compound	symmetry	theory	result
NaTl2YBr6	P2_1/c, No. 14	r2SCAN+rVV10	electrons per atom (filled shells, Tl 6s) 2.0; band centre from the valence band top (filled shells, Tl 6s) -3.09 eV; electrons per atom (filled shells, Tl 6p) 0.8; electrons per atom (filled shells, Y 4d) 1.7; electrons per atom (filled shells, Br 4p) 5.4; band centre from the valence band top (filled shells, Br 4p) -1.49 eV
RbBiHgCl6	P-31c, No. 163	r2SCAN+rVV10	electrons per atom (filled shells, Rb 4p) 6.0; band centre from the valence band top (filled shells, Rb 4p) -8.57 eV; electrons per atom (filled shells, Bi 6s) 2.0; band centre from the valence band top (filled shells, Bi 6s) -8.61 eV; electrons per atom (filled shells, Bi 6p) 1.8; electrons per atom (filled shells, Hg 5d) 10
Ni2Pd6Cu3	P-1, No. 2	r²SCAN	electrons per atom (filled shells, Ni 3d) 8.7; band centre from the Fermi level (filled shells, Ni 3d) -2.22 eV; electrons per atom (filled shells, Pd 4d) 9.4; band centre from the Fermi level (filled shells, Pd 4d) -2.84 eV; electrons per atom (filled shells, Cu 3d) 9.8; band centre from the Fermi level (filled shells, Cu 3d) -2.31 eV
C13H15N3O2S	P-1, No. 2	r2SCAN+rVV10	electrons per atom (filled shells, C 2p) 2.9; band centre from the valence band top (filled shells, C 2p) -4.45 eV; electrons per atom (filled shells, H 1s) 0.7; band centre from the valence band top (filled shells, H 1s) -5.04 eV; electrons per atom (filled shells, O 2p) 4.8; band centre from the valence band top (filled shells, O 2p) -3.11 eV
RhCmO3	Pnma, No. 62	r²SCAN	electrons per atom (filled shells, O 2p) 4.8; band centre from the valence band top (filled shells, O 2p) -4.10 eV
Au8In2Ga	Immm	r²SCAN	electrons per atom (filled shells, Au 5d) 9.7; band centre from the Fermi level (filled shells, Au 5d) -4.76 eV; electrons per atom (filled shells, In 5s) 1.3; band centre from the Fermi level (filled shells, In 5s) -6.36 eV; electrons per atom (filled shells, In 5p) 2.4; band centre from the Fermi level (filled shells, In 5p) -4.03 eV
Sr3Sc2TeO9	P-3m1, No. 164	r²SCAN	electrons per atom (filled shells, Sc 3d) 1.3; band centre from the valence band top (filled shells, Sc 3d) -2.53 eV; electrons per atom (filled shells, Te 5s) 0.6; band centre from the valence band top (filled shells, Te 5s) -9.55 eV; electrons per atom (filled shells, Te 5p) 1.2; band centre from the valence band top (filled shells, Te 5p) -5.76 eV
SrCu4Ge2	Cmmm, No. 65	r²SCAN	electrons per atom (filled shells, Cu 3d) 9.8; band centre from the Fermi level (filled shells, Cu 3d) -3.14 eV; electrons per atom (filled shells, Ge 4s) 1.6; band centre from the Fermi level (filled shells, Ge 4s) -8.76 eV; electrons per atom (filled shells, Ge 4p) 3.5; band centre from the Fermi level (filled shells, Ge 4p) -3.03 eV
Sc3Co7Al2	R-3m	r²SCAN	electrons per atom (filled shells, Sc 3d) 1.9; band centre from the Fermi level (filled shells, Sc 3d) -2.10 eV; electrons per atom (filled shells, Co 3d) 7.8; band centre from the Fermi level (filled shells, Co 3d) -2.43 eV; electrons per atom (filled shells, Al 3p) 2.5; band centre from the Fermi level (filled shells, Al 3p) -3.61 eV
LaPdSn	Pnma	r²SCAN	electrons per atom (filled shells, La 5d) 2.1; band centre from the Fermi level (filled shells, La 5d) -2.13 eV; electrons per atom (filled shells, La 4f) 0.2; band centre from the Fermi level (filled shells, La 4f) -1.55 eV; electrons per atom (filled shells, Pd 4d) 9.3; band centre from the Fermi level (filled shells, Pd 4d) -3.03 eV
Sc6Co5	Immm, No. 71	r²SCAN	electrons per atom (filled shells, Sc 3d) 2.0; band centre from the Fermi level (filled shells, Sc 3d) -1.70 eV; electrons per atom (filled shells, Co 3d) 7.9; band centre from the Fermi level (filled shells, Co 3d) -1.76 eV
CrRhAs	P-62m, No. 189	r²SCAN	electrons per atom (filled shells, As 4p) 3.7; band centre from the Fermi level (filled shells, As 4p) -4.87 eV
Ti4VN4	I4/m	r²SCAN	electrons per atom (filled shells, Ti 3d) 2.6; band centre from the Fermi level (filled shells, Ti 3d) -3.63 eV; electrons per atom (filled shells, V 3d) 3.7; band centre from the Fermi level (filled shells, V 3d) -2.12 eV; electrons per atom (filled shells, N 2p) 4.2; band centre from the Fermi level (filled shells, N 2p) -5.69 eV
CrMnB	Fddd, No. 70	r²SCAN	electrons per atom (filled shells, Cr 3d) 5.2; band centre from the Fermi level (filled shells, Cr 3d) -2.25 eV; electrons per atom (filled shells, Mn 3d) 5.7; band centre from the Fermi level (filled shells, Mn 3d) -2.77 eV; electrons per atom (filled shells, B 2p) 2.7; band centre from the Fermi level (filled shells, B 2p) -4.48 eV
La6C2NSe3	C2/m, No. 12	r²SCAN	electrons per atom (filled shells, La 5d) 1.7; band centre from the Fermi level (filled shells, La 5d) -2.44 eV; electrons per atom (filled shells, La 4f) 0.2; band centre from the Fermi level (filled shells, La 4f) -2.05 eV; electrons per atom (filled shells, C 2p) 3.2; band centre from the Fermi level (filled shells, C 2p) -1.27 eV
KHgMnBr5	C2/c, No. 15	r2SCAN+U+rVV10	electrons per atom (filled shells, K 3p) 6.0; band centre from the valence band top (filled shells, K 3p) -12.21 eV; electrons per atom (filled shells, Hg 5d) 10; band centre from the valence band top (filled shells, Hg 5d) -5.66 eV; electrons per atom (filled shells, Mn 3d) 5.2; band centre from the valence band top (filled shells, Mn 3d) -2.84 eV